Calculated properties

When the interchange of one Fe atom and one S atom in orthorhombic iron disulphide (charge: 0) is calculated with r2SCAN, the close anti-site pair energy is 6.30 eV. We ran HSE06 on Mg₄AgAl (I422) and found that its DOS within ~0.2 eV of E_F is 0.379 states/eV per atom. We ran LDA on the (100) facet of CaIrSn (P4/nmm) (6.6 Å film) and found that its work function φ is 3.22 eV. When a substitutional Tb impurity at the Cd site in Cd₅OS₄ (I4̄m2) (site 4e at 0 0 0.22) is calculated with r2SCAN with HSE06 band edges (remark: 4f levels left out), the (+1/0) charge transition level above the VBM is 1.72 eV and the (+1/0) charge transition level below the CBM is 0.02 eV. When TaRuNiAl (F4̄3m) is calculated with HSE06 (remark: doubtful: the average over energy may be far from the value at the Fermi level itself, and can even change the other way), the DOS within ~0.2 eV of E_F is 0.568 states/eV per atom. When a neutral Mn vacancy (site 1 of 2) in YMn2Si (R3m) (32-atom cell) is calculated with r2SCAN, the DOS within ~0.4 eV of E_F is 0.691 states/eV per atom. We ran DD-RSH-CAM on a substitutional W impurity at the Ta site in wolframite indium tantalate (P2/c) and found that its (+1/0) charge transition level above the VBM is 4.41 eV, its (+1/0) charge transition level below the CBM is 2.10 eV, its (0/-1) charge transition level above the VBM is 5.06 eV, its (0/-1) charge transition level below the CBM is 1.45 eV, its (-1/-2) charge transition level above the VBM is 6.25 eV and its (-1/-2) charge transition level below the CBM is 0.25 eV. We ran r2SCAN with HSE06 band edges on the Er₅Si₃/Ga₂AsP(001) interface (remark: this method failed its lab check; 4f levels left out) and found that its Schottky barrier to the conduction band is 0.61 eV and its Schottky barrier to the valence band is 1.20 eV. When ordered In₀.₅Al₀.₅Sb (P4̄m2) is calculated with r2SCAN, the electron effective mass is 0.12 m_0. When BaZn₂Si₂O₇ (Cmcm) (at 600 K) is calculated with r2SCAN, the a-axis lattice thermal conductivity of a single 100 nm grain is 1.7 W m⁻¹ K⁻¹, the κ_L along b in a single 100 nm grain is 1.0 W m⁻¹ K⁻¹ and the lattice thermal conductivity along the c axis within a single 100 nm grain is 1.4 W m⁻¹ K⁻¹. We ran r2SCAN+rVV10 shifted to the HSE06 gap on CaAgBiSe₃ (P2₁/m) and found that its refractive index at 589 nm in a direction 39° from the a axis is 3.59, its n (E ∥ b, λ = 589 nm) is 3.78 and its RI at 589 nm (26° from the c axis) is 3.96. When MgNi₂PdN (P4/mmm) is calculated with r2SCAN, the elastic stiffness constant C11 is 325 GPa, the elastic stiffness constant C12 is 151 GPa, the elastic stiffness constant C13 is 91.6 GPa, the elastic stiffness constant C33 is 247 GPa, the elastic stiffness constant C44 is 46.7 GPa and the elastic stiffness constant C66 is 67.8 GPa. When KMnBi (P4/nmm) is calculated with r2SCAN+rVV10, the electron effective mass is 0.17 m_0. We ran r2SCAN+rVV10 on In3GaSb4 (P-43m) and found that its shear modulus of elasticity is 25 GPa and its elastic modulus (E) is 63 GPa. When Mg₃IrPt₂In₃ (P6̄2m) is calculated with r2SCAN (remark: metallic, and in good metals electrons carry most of the heat), the bulk-to-shear modulus ratio is 3.33, the compressional wave velocity is 3.27 km s⁻¹, the transverse sound velocity is 1.51 km s⁻¹, the average acoustic velocity is 1.71 km s⁻¹, the T_Debye is 192 K and the κ_L,min is 0.50 W m⁻¹ K⁻¹. We ran PBEsol on ordered HgSe₀.₅Te₀.₅ (P3m1) (+1.5% uniaxial strain along [1-100]) and found that its lowest q = 0 optical phonon frequency ν_opt (minus sign if imaginary) is 16.88 cm^-1. We ran r2SCAN on La5Sn4 (Pnma) and found that its DOS at E_F is 0.32 per eV per atom. We ran r2SCAN+rVV10 on LaBi₅ (Cmmm) and found that its real part of the dielectric function at 633 nm is -16 and its imaginary permittivity ε″ at 633 nm is 26. When Rb2MgNp3O12 (C2/m) is calculated with r2SCAN+U, the calculated E_g^dir is 1.45 eV and the calculated band gap with SOC is 1.03 eV. We ran r2SCAN+rVV10 on Ba₂MnZrS₅ (Cmc2₁) and found that its nearest-neighbour Mn–S distance is 2.32 Å, its nearest-neighbour Zr–S distance is 2.47 Å and its nearest-neighbour Ba–S distance is 3.04 Å. We ran r2SCAN on kotulskite (palladium monotelluride) and found that its frequency of the strongest Raman-active phonon is 98 cm^-1. When FeGe(OH)₆ (P1) is calculated with LAK, the average volume per atom is 7.8 Å³ per atom. We ran r2SCAN+U on Mn2Si(P2O7)2 (C2/c) (at 300 K) and found that its median mean free path (MFP) of heat-conducting phonons is 8.6 nm, its median phonon group velocity (heat-carrying modes) is 2.6 km s⁻¹ and its median phonon lifetime (heat-carrying modes) is 3.5 ps. We ran r2SCAN on Mg₂NiSn (P6₃/mmc) and found that its wavelength of the dip in reflectivity is 400 nm and its reflectivity at the dip wavelength is 55 %.